DFT results

compound, symmetry, method, result
BaCa3Ni, Pmn21, r2SCAN+rVV10, unit cell volume (Z = 2) 380.3 Å³; volume per atom 38.03 Å³
scheelite-type BaMoO4, I41/a, DFT-PBEsol, conventional cell volume (24 atoms) 395.1 Å³; volume per atom 16.46 Å³
LiNbO3-type MnSnO3, -, r2SCAN+U, volume of the conventional unit cell (hexagonal axes) 354.6 Å³; number of atoms in the cell 30
BiSbS2Te, P2/m, r2SCAN+D3(BJ), unit cell volume (10 atoms) 278.8 Å³
MgMoPoO6, P21212, r2SCAN+rVV10, conventional cell volume (Z = 2) 235.1 Å³
Rb2GeClBr5, I4mm, DFT-PBEsol, unit cell volume (18 atoms) 555.1 Å³; volume per atom 30.84 Å³
FeB-type HfSi, -, optB86b-vdW, volume of the unit cell (Z = 4) 135.7 Å³
NaNbB2O6, Cc, DFT (r2SCAN), cell volume V 540.0 Å³; number of formula units Z 4